Computed values

Formula & Symmetry & Functional & Remark & Highest Γ-point phonon frequency [cm-1] \\
\hline
V2Cr2C3 & C2/m & r2SCAN & without LO-TO splitting & 731 \\